Co4Ni (Immm), (100)-plane biaxial strain: +1.2% | DFT (PBEsol) | wavenumber of the lowest-lying optical phonon at the Brillouin zone centre (negative if imaginary): 118.9 cm⁻¹
Pt5Au (P4/mmm), (001)-plane biaxial strain: +1.2% | r2SCAN meta-GGA | wavenumber of the lowest-lying optical phonon at the Brillouin zone centre (negative if imaginary): 44.45 cm⁻¹
Sr2AlO3H (I4mm), (110)-plane biaxial strain: -1.5% | DFT (PBEsol) | wavenumber of the lowest-lying optical phonon at the Brillouin zone centre (negative if imaginary): 129.3 cm⁻¹ | mean clamped-ion dielectric constant: 3.911 | static refractive index n(0) averaged over directions: 1.978
Ga2AlN2P (Imm2) | DFT-LDA | wavenumber of the lowest-lying optical phonon at the Brillouin zone centre (negative if imaginary): 150.7 cm⁻¹
infinite-layer SrCuO2 (P4/mmm) | vdW-DF-cx | wavenumber of the lowest-lying optical phonon at the Brillouin zone centre (negative if imaginary): 144.4 cm⁻¹
Mg4IrCu (I422), at 7.5 GPa | PET-OMAD-S (machine-learned potential) | wavenumber of the lowest-lying optical phonon at the Brillouin zone centre (negative if imaginary): 128.7 cm⁻¹
ordered Cd0.2Zn0.8Se0.2Te0.8 (R3m), (10-10)-plane biaxial strain: +2.4% | r2SCAN meta-GGA | wavenumber of the lowest-lying optical phonon at the Brillouin zone centre (negative if imaginary): 27.23 cm⁻¹
Y2NiAg (Amm2) | r2SCAN meta-GGA | wavenumber of the lowest-lying optical phonon at the Brillouin zone centre (negative if imaginary): 97.04 cm⁻¹